RbGaPaBr6 [P-31c] was studied in r2SCAN+rVV10, where its electron effective mass for density of states calculations equals 23 m0, its effective density of states in the conduction band at room temperature equals 2.8e+21 per cm³, its splitting between the lowest CB and the next like-spin CB equals 0.00 eV, its spin splitting between the conduction band edges equals 0.40 eV, its density-of-states mass md* for holes equals 22 m0 and its effective valence band density of states (300 K) equals 2.6e+21 per cm³.
Within r2SCAN, ZrRhLi4O6 [C2] is found to have a mean Bader atomic volume of lithium of 3.0 Å³, a mean Bader atomic volume of rhodium of 10.8 Å³, a mean Bader atomic volume of zirconium of 9.8 Å³ and a mean Bader atomic volume of oxygen of 13.6 Å³.
Within HSE06 with spin–orbit coupling, valence-band holes in Cd3MgSe4 [P-43m] is found to have a thermoelectric power at 900 K and a carrier density of 1e+18 cm⁻³ of 697 uV/K, a thermoelectric power at 900 K and a carrier density of 1e+19 cm⁻³ of 499 uV/K, a thermoelectric power at 900 K and a carrier density of 1e+20 cm⁻³ of 306 uV/K and a thermoelectric power at 900 K and a carrier density of 1e+21 cm⁻³ of 142 uV/K.
Co3FeGe [Cmcm] was studied in SevenNet-l3i5 (machine-learned potential), where its arithmetic mean of the Voigt and Reuss shear moduli equals 50.27 GPa, its E_VRH equals 140.0 GPa, its Poisson's ratio νH in the Hill approximation equals 0.393, its longitudinal acoustic velocity (polycrystalline average) equals 5.681 km/s, its transverse wave speed cT in a polycrystalline solid equals 2.389 km/s and its Debye temperature derived from elastic moduli equals 356.2 K.
Within r2SCAN+rVV10, C12H32Se2Si4 [P-1] is found to have an elastic constant C44 of 7.1 GPa, an elastic constant C55 of 2.0 GPa, an elastic constant C66 of 4.6 GPa, an elastic constant C14 of -0.5 GPa, an elastic constant C15 of -0.7 GPa and an elastic constant C16 of 1.3 GPa.
Within r2SCAN, In3Au3Sr [Pmmn] is found to have a ρ (I ∥ a) at room temperature of 18 uOhm cm, an electrical resistivity along the b axis at room temperature of 23 uOhm cm and a c-axis resistivity at room temperature of 28 uOhm cm.
Be13Nd [Fm-3c] was studied in r2SCAN, where its 5d-projected local density of states at the Fermi level per eV per neodymium atom equals 0.61.
ZrCaLi2F8 [I-4] was studied in r2SCAN, where its energy above the ground-state hull equals 0.0 meV/atom, its energy of cohesion equals 5.34 eV/atom and its ρ_calc equals 3.61 g/cm³.
Within r2SCAN, Ho3ONSe2 [C2/m] (remark: 4f levels left out) is found to have a theoretical min. direct gap of 2.53 eV.
Within r2SCAN, Al12Nb [Im-3] is found to have a Nb 4d orbital occupancy per atom of 4.9, a centroid of the occupied Nb 4d PDOS (EF = 0) of -2.04 eV, an Al 3p orbital occupancy per atom of 2.0 and a centroid of the occupied Al 3p PDOS (EF = 0) of -3.68 eV.
Within r2SCAN, Cu3Y2(010) surface [Cmce] (remark: on (010), next to Y) is found to have a CH4 dissociation barrier starting from the gas-phase molecule at the r2SCAN level of 0.782 eV, an Ea(CH4* dissociation, r2SCAN) of 0.94 eV and a CH4 dissociation TS energy (r2SCAN) of 0.78 eV.
RuRhPbO6 [P312] (at 8 GPa) was studied in PBEsol (remark: doubtful), where its lowest zone-center optical phonon frequency (negative if imaginary) equals -48.70 cm-1.
Within r2SCAN, ReCdO4Br [C2/m] is found to have a closest Re–O contact distance of 1.72 Å, a closest Cd–O contact distance of 2.32 Å and a closest Cd–Br contact distance of 2.65 Å.
Ni3Y2Ge2 [C2/m] was studied in r2SCAN, where its elastic constant C11 equals 202 GPa, its elastic constant C12 equals 96.5 GPa, its elastic constant C13 equals 50.1 GPa, its elastic constant C22 equals 176 GPa, its elastic constant C23 equals 100 GPa and its elastic constant C33 equals 190 GPa.
Within r2SCAN+rVV10, the (112) surface of SrBiS2F [P4/nmm] (ending in S (out of SrS) over Bi, half a plane of F, S, Sr (out of SrS) and SrS, from the bulk band edges) is found to have a surface ionization potential of 5.25 eV.
Ru4PrAs12 [Im-3] was studied in r2SCAN, where its density of electronic states at εF equals 0.39 per eV per atom.